Compound & Symmetry & System & Functional & ⟨δ⟩ relative to CaSnO₃ or SnO₂ [mm/s] \\
\hline
Ba₃Pt₂Sn₃ & Cmcm & Sn-119 Moessbauer spectrometry & r2SCAN & 1.96 \\